Calculated properties

With r²SCAN, we obtain for Eu6 I1 O12 (space group R-3) an E_hull of 0.0 meV atom⁻¹, a cohesive energy per atom of 5.21 eV atom⁻¹, a N(E_F) of 0.56 per eV per atom, a band value of the electronic specific heat coefficient of 25.3 mJ/(mol K²), a ρ of 7.32 g cm⁻³ and a ΔE_f with SOC of -2.675 eV atom⁻¹.